First-principles data

phonons at Γ and the response to a field (r²SCAN+rVV10) run on PbGeO3 (space group R-3) finished: static dielectric constant εs (AMSET input) = 9.8, effective energy of the polar optical phonons = 62 meV